DFT results

| Formula | Symmetry | Method | Result |
|---|---|---|---|
| GdNiO2 | P4/mmm | HSE06 hybrid DFT | magnetization M 1.99 μB per atom |
| MgRhPt₂ | P4/mmm, No. 123 | r2SCAN meta-GGA | bare conduction-electron plasma energy E_p 6.32 eV; lowest principal unscreened plasma frequency 5.91 eV; lowest plasmon energy ħω_pl 19.67 eV; plasmonic quality factor −ε_1/ε_2 at 633 nm 1.0; solar absorptance at zero transmittance 26 %; luminous transmittance of a 10 nm thick film 20 % |